DFT results

MACE-MPA-0 (machine-learned potential) predicts that monoclinic Mg2LaTaO6 (C2/m) has a unit cell volume of 277.3 Å³, a number of formula units Z of 2 and a volume per atom of 13.87 Å³.